- orthorhombic Hg2I3Cl (space group Pmm2, #25): r2SCAN+rVV10 volume of the conventional unit cell 220.6 Å³, number of formula units Z 1
- SrCaCuO2I2 (space group P4nc): r2SCAN+U+rVV10 volume of the conventional unit cell (70 atoms) 1633 Å³
- hexagonal ErAgPb (space group P-62m, #189): MACE-MPA-0 (machine-learned potential) volume of the conventional unit cell (9 atoms) 219.7 Å³
- Rh3Zn2In (space group P4/mmm): SevenNet-0 (machine-learned potential) volume of the conventional unit cell (6 atoms) 89.75 Å³